Computed values

La<sub>6</sub>In<sub>2</sub>N (Fm-3m) by PBEsol → formation energy -0.6 eV atom⁻¹
ordered PdIn<sub>0.5</sub>Al<sub>0.5</sub> (P6<sub>3</sub>/mmc) by PBEsol (remark: without LO-TO splitting) → top zone-centre optical mode 307 cm⁻¹
alpha-YPS, at a temperature of 300 K by r²SCAN → frequency below which phonons contribute 50% of κ<sub>L</sub> 76 cm⁻¹, frequency below which phonons contribute 90% of κ<sub>L</sub> 221 cm⁻¹
amorphous ZrO<sub>2</sub>–BiCu interface by r²SCAN (remark: a learned potential made the glass; this method failed a lab check: effective work function on HfO₂) → effective work function of the metal on the dielectric 4.399 eV